First-principles data

Calculations on Sb2Te3 in R-3m, #166 with PET-MAD-S 1.6+D3(BJ) (machine-learned potential) yield a cell volume V (hexagonal axes, Z = 3) of 493.3 Å³ and a volume per atom of 32.89 Å³.
With HSE06, we obtain for Cs2PdBr3Cl in Amm2, #38 a cell volume V (Z = 2) of 596.5 Å³ and a volume per atom of 42.61 Å³.